optB86b-vdW gives SiAs$_{2}$Te$_{4}$ [R$\bar{3}$m] a net moment per formula unit of 0.00 μB.
r2SCAN+U gives MnSb4O12 [P1] a net moment per formula unit of 0.00 μB.
r2SCAN+U predicts that K2VBr2F4 [Fmmm] has a net moment per formula unit of 1.00 μB.
r2SCAN+rVV10 gives TaCo5 [Cmmm] a net moment per formula unit of 6.45 μB.